Simulation summary

AgIn6Sn (P4/mmm) | r2SCAN | E_f: 0.1 eV per atom
MgGa2F6 (C2/c), (11-1) facet, outermost layer half a plane of Ga2F2, subsurface Ga, from the bulk band edges | HSE06 | surface EA: 2.3 eV
BiGeTe3 (C2/m) | r2SCAN+rVV10 | stiffness coefficient c44: 13.7 GPa | stiffness coefficient c55: 10.1 GPa | stiffness coefficient c66: 31.9 GPa | stiffness coefficient c15: 3.7 GPa | stiffness coefficient c25: 1.6 GPa | stiffness coefficient c35: -4.2 GPa
CrFe3Al2 (Cmmm), (021) facet, outermost layer half a plane of Al, subsurface Fe | r2SCAN | work function Φ: 4.5 eV